Calculated properties

Q: What does BLYP give for Cl2 F4 Ga1 Tl1 [C2/m, No. 12]?
A: The cell volume is 300.5 Å³ and the number of atoms in the cell is 16.

Q: What does r²SCAN+D4 give for Ge2 Te3 [C2, No. 5]?
A: The unit-cell volume (Z = 4) is 687.4 Å³.

Task: estimate the r2SCAN result for Rh6 Sb1 Ta1 [P4/mmm, No. 123].
Answer: unit cell volume 118.2 Å³ and number of formula units Z 1

Task: estimate the MACE-MPA-0 (machine-learned potential) result for Ge2 Hf1 O8 Ti1 [I-4m2, No. 119].
Answer: cell volume V 272.2 Å³ and number of formula units Z 2

Task: estimate the HSE06 result for ordered Ba0.25Ca0.75Se [P6_3/mmc, No. 194].
Answer: unit cell volume (16 atoms) 455.4 Å³

Q: What does r²SCAN+U give for Ba1 O16 V8 [P-1, No. 2]?
A: The unit-cell volume (Z = 1) is 291.2 Å³.

Task: estimate the r2SCAN result for Co1 Nb1 Ti2 [P4/mmm, No. 123].
Answer: cell volume (4 atoms) 60.71 Å³

Task: estimate the LDA result for As1 In1.
Answer: conventional cell volume 218.8 Å³, number of atoms in the cell 8 and volume per atom 27.35 Å³

Task: estimate the HSE06 result for Sr2Ni2In5Sn [C2].
Answer: unit cell volume 489.4 Å³ and number of formula units Z 2

Q: What does r²SCAN+rVV10 give for V4Ni [C2/m]?
A: The unit cell volume (10 atoms) is 124.6 Å³.

Q: What does MACE-MPA-0 (machine-learned potential) give for Al5 In2 [R-3m, No. 166]?
A: The cell volume (hexagonal axes, Z = 3) is 411.5 Å³.

Task: estimate the vdW-DF3-opt2 result for Te1 Yb1 [Fm-3m, No. 225].
Answer: unit cell volume (Z = 4) 240.2 Å³

Q: What does r2SCAN give for Ag3 La4 Pd2 Zn3 [Fmm2, No. 42]?
A: The conventional cell volume is 1127 Å³ and the number of atoms in the cell is 48.

Q: What does PBEsol give for N4 Ta3 V1 [P-6m2, No. 187]?
A: The cell volume (8 atoms) is 80.97 Å³ and the volume per atom is 10.12 Å³.

Task: estimate the PBE result for Br3 Cs4 I1 [Im-3m, No. 229].
Answer: volume of the unit cell 670.9 Å³, number of formula units Z 2 and volume per atom 41.93 Å³

Task: estimate the rVV10 result for C22H12N2O2S [P-1, No. 2].
Answer: unit cell volume (78 atoms) 773.7 Å³ and volume per atom 9.919 Å³

Task: estimate the r2SCAN result for As15 Cu8 O48 Te1 [C2, No. 5].
Answer: conventional cell volume (Z = 2) 1459 Å³ and volume per atom 10.13 Å³

Q: What does PET-OMat-S (machine-learned potential) give for Ge3Si3N8 [P-6]?
A: The cell volume (14 atoms) is 162.5 Å³.

Q: What does r²SCAN+rVV10 give for Ag1 As1 F6 Hg1 [P312, No. 149]?
A: The unit cell volume (9 atoms) is 133.4 Å³.

Task: estimate the HSE03 result for Bi3 O2 Pb7 [I4/mmm, No. 139].
Answer: unit cell volume 679.0 Å³ and number of formula units Z 2

Task: estimate the r²SCAN+U result for CaCoZr(PO4)3 [R3c].
Answer: volume of the conventional unit cell (hexagonal axes, Z = 6) 1453 Å³

Task: estimate the PET-OMAD-S (machine-learned potential) result for Hf1 Zr3 [Imm2, No. 44].
Answer: cell volume 178.1 Å³ and number of formula units Z 2

Task: estimate the r²SCAN+rVV10 result for PmP2O6Br [C2/m].
Answer: volume of the conventional unit cell 615.2 Å³, number of formula units Z 4 and volume per atom 15.38 Å³

Task: estimate the r2SCAN result for Cu2 Si2 Tb1 [I4/mmm, No. 139].
Answer: unit cell volume 155.9 Å³ and number of formula units Z 2